| formula | symmetry | system | method | result |
|---|---|---|---|---|
| magnesium nickel oxide (MgNiO2) | R-3m | temperature: 300, grain: 20 | r2SCAN+U | relative weight of four-phonon processes in the scattering of heat-conducting phonons at 300 K (r2SCAN+U Boltzmann transport) 6.0 %; mean free path at which the normalized cumulative κph reaches 0.5 at 300 K in r²SCAN+U BTE calculations 44.0 nm |
| BaCu14O8 | Pban | - | r2SCAN+U | relative weight of four-phonon processes in the scattering of heat-conducting phonons at 300 K (r2SCAN+U Boltzmann transport) 19.7 % |
| magnesium tin oxide (Mg2Sn3O8) | P63mc | - | r2SCAN+U | relative weight of four-phonon processes in the scattering of heat-conducting phonons at 300 K (r2SCAN+U Boltzmann transport) 3.0 %; r2SCAN+U isotope effect P = κ_pure/κ_nat − 1 on the lattice thermal conductivity at 300 K 2.19 % |